Simulation summary

Within rVV10, Mo3TiSe2Te6 (P3m1) is found to have a conventional cell volume of 307.8 Å³ and a number of atoms in the cell of 12. Within PET-OMAD-S (machine-learned potential), Cs2SnBr2I4 (Imm2) is found to have a conventional cell volume (18 atoms) of 731.7 Å³. AlTaHf (P63/mmc) was studied in DFT (PBEsol), where its conventional cell volume (Z = 2) equals 107.2 Å³. MoPt2-type VPt2 (Immm) was studied in HSEsol, where its conventional cell volume (Z = 2) equals 85.08 Å³. Within HSE06 hybrid DFT, In4P3Bi (P-43m) is found to have a conventional cell volume of 227.0 Å³, a number of atoms in the cell of 8 and a volume per atom of 28.37 Å³. Within HSE06+D3, tetrafluoromethane phase II is found to have a conventional cell volume of 264.3 Å³, a number of atoms in the cell of 20 and a volume per atom of 13.21 Å³. CaS2 (Cmcm) was studied in HISS, where its conventional cell volume (12 atoms) equals 294.8 Å³. Within AM05, BiVO3 (Pm-3m) (remark: not the ground state; doubtful) is found to have a conventional cell volume (5 atoms) of 56.95 Å³. GaCuCOCl4 (P-1) was studied in r2SCAN+D4, where its conventional cell volume equals 371.8 Å³, its number of atoms in the cell equals 16 and its volume per atom equals 23.24 Å³. Within DFT (PBEsol), CsCl-type RuZr is found to have a conventional cell volume (2 atoms) of 33.77 Å³. Al4Co2Rh (R-3m) was studied in r2SCAN meta-GGA, where its conventional cell volume (hexagonal axes, Z = 3) equals 279.2 Å³. Within vdW-DF-cx, AlNb2C MAX phase is found to have a conventional cell volume of 115.3 Å³ and a number of atoms in the cell of 8. Pb2AgSeI3 (P3m1) was studied in PBE0, where its conventional cell volume (7 atoms) equals 267.8 Å³. Within DFT (PBEsol), Al2Ga3P5 (Imm2) is found to have a conventional cell volume (20 atoms) of 405.1 Å³. Within r2SCAN meta-GGA, Zr5Ce3O16 (C222) is found to have a conventional cell volume of 584.6 Å³ and a number of formula units Z of 2. Within PET-OMat-S+D3(BJ) (machine-learned potential), Sc4S3Te3 (Cm) is found to have a conventional cell volume of 486.3 Å³ and a number of atoms in the cell of 20.